First-principles data

## Cs2Ag2NpSe4 (space group C2/m)
r2SCAN+rVV10 results
energy separation to the next valence band of the same spin: 0.32 eV

## Fr$_{2}$KPuBr$_{6}$ (space group Fm-3m)
r2SCAN+rVV10 results
energy separation to the next valence band of the same spin: 0.23 eV
absolute VBM↑–VBM↓ separation: 1.94 eV

## Cs2Na2PuS4 (space group C2/m)
r2SCAN+rVV10 results
energy separation to the next valence band of the same spin: 0.09 eV

## Rb$_{2}$LiCrBr$_{6}$ (space group P-3m1)
r2SCAN+U+rVV10 results
energy separation to the next valence band of the same spin: 0.13 eV

## CsKRhCl$_{6}$ (space group P312)
r2SCAN+rVV10 results
energy separation to the next valence band of the same spin: 0.01 eV

## β-manganese sulfide
r2SCAN results
energy separation to the next valence band of the same spin: 0.00 eV

## Sr2ScRuO6 (space group Fm-3m)
r2SCAN results
energy separation to the next valence band of the same spin: 0.35 eV

## LiHgNpCl$_{6}$ (space group P312)
r2SCAN+rVV10 results
energy separation to the next valence band of the same spin: 0.08 eV

## K2PbMnBr6 (space group R-3)
r2SCAN+U+rVV10 results
energy separation to the next valence band of the same spin: 0.15 eV

## Li2CuNiO4 (space group C2/c)
r2SCAN+U results
energy separation to the next valence band of the same spin: 0.01 eV

## Ba$_{2}$ZnAmO$_{6}$ (space group Fm-3m)
r2SCAN results
energy separation to the next valence band of the same spin: 0.01 eV

## Cs$_{3}$Re$_{2}$NCl$_{10}$ (space group I4/mmm)
r2SCAN+rVV10 results
energy separation to the next valence band of the same spin: 0.00 eV

## Sr$_{2}$NiTeO$_{6}$ (space group P2$_{1}$/c)
r2SCAN+U results
energy separation to the next valence band of the same spin: 0.00 eV

## Li$_{4}$Fe$_{3}$TeO$_{12}$ (space group P2)
r2SCAN+U results
energy separation to the next valence band of the same spin: 0.19 eV

## monoclinic EuCsAsS3 (space group No. 14)
r2SCAN+rVV10 results
energy separation to the next valence band of the same spin: 0.00 eV
absolute VBM↑–VBM↓ separation: 2.04 eV

## ZnNi9O10 (space group P-1)
r2SCAN+U results
energy separation to the next valence band of the same spin: 0.08 eV